Computed values

HSE06 gives In4Al2P5As (No. 156) (under biaxial strain of +1.6% in the (0001) plane) an electron band mass of 0.11 m_e.
r2SCAN gives CrFePt6 (No. 123) (under biaxial strain of -1.6% in the (110) plane) a unit cell dimension a of 5.515 angstrom, a c-axis length of 3.842 angstrom, a D_calc of 18.18 g/cc, an avg. NN distance rNN of 2.712 angstrom, a shortest bond length from Pt to its first coordination sphere of 2.711 angstrom and a maximum distance from Pt to its first-shell neighbors of 2.777 angstrom.
r2SCAN predicts that SrFeAsO (No. 11) has a maximum atomic magnetic moment μ_max of 3.62 μB, a μ_0M_s of 0.00 T, an absolute spin polarisation at the Fermi level of 0.00 % and an E(lowest non-FM order) − E(FM) of -223 meV per magnetic atom.
PET-MAD-S 1.6 (machine-learned potential) gives SrMgPtGe2 (No. 119) (under biaxial strain of +1.5% in the (001) plane) an E(ε) − E(0) of 3.039 meV/atom and a direction-averaged in-plane stress σip (positive for tension) of 1.540 GPa.
r²SCAN+D3(BJ) predicts that Bi3S3O2 (I4/mmm) (+2.4% biaxial strain in the (001) plane, other dimensions held) has a lowest zone-center optical phonon frequency (negative if imaginary) of -80.71 cm^-1.
r²SCAN+rVV10 gives RbPb2YCl8 (No. 10) a NN Y–Cl separation of 2.64 angstrom, a NN Pb–Cl separation of 2.81 angstrom and a NN Rb–Cl separation of 3.12 angstrom.
r²SCAN with spin–orbit coupling predicts that electrons in the conduction band of GeSe (germanium selenide) (No. 166) (remark: The undoped crystal's own electrons and holes change the coefficient by 10 μV/K or more up to 10¹⁹ per cm³ at 300 K, up to 10²⁰ at 600 K and up to 10²⁰ at 900 K, and the second set's often at heavier doping and lower temperature too. Those values hang on the gap, and on giving electrons and holes the same relaxation time. r2SCAN usually makes a gap too narrow. HSE06 gives these bands a gap of 0.23 eV) has a thermoelectric power at 600 K and a carrier density of 1e+18 cm⁻³ of -98 μV K⁻¹, a thermoelectric power at 600 K and a carrier density of 1e+19 cm⁻³ of -141 μV K⁻¹, a thermoelectric power at 600 K and a carrier density of 1e+20 cm⁻³ of -187 μV K⁻¹ and a thermoelectric power at 600 K and a carrier density of 1e+21 cm⁻³ of -74 μV K⁻¹.
PBEsol gives PtSn3S6Se2 (C2) (remark: doubtful) an electron band mass of 0.44 m_e.
HSE06 predicts that MgZn3S2Te2 (C2) (+1.6% uniaxial strain along [100], other dimensions held) has a lowest zone-center optical phonon frequency (negative if imaginary) of 69.96 cm^-1.
r2SCAN predicts that SrAuGa4 (No. 63) has a σ_abs/V for a small spherical nanoparticle in water at λ = 400–700 nm of 13 μm²/μm³ and a σ_abs/V for a small spherical nanoparticle in water at λ = 700–1350 nm of 3.0 μm²/μm³.
HSE06 gives AgCoScCl6 (No. 163) a computed direct band gap of 3.82 eV.
r2SCAN predicts that AlH3 (Fd-3m) (at 600 K) has a frequency at which the normalised accumulated lattice thermal conductivity reaches 50% of 120 cm^-1 and a frequency at which the normalised accumulated lattice thermal conductivity reaches 90% of 221 cm^-1.